DFT results

SnPb2CGe2 (I-4m2, tetragonal) / DFT (r2SCAN) / volume of the conventional unit cell 315.3 Å³ / number of atoms in the cell 12